DFT results

When ReTcS4 (P-1) is calculated with DFT-HSE06, the computed minimum direct energy gap is 1.60 eV, the computed E_gap with SO coupling is 1.51 eV and the computed minimum direct band gap with spin-orbit coupling is 1.55 eV.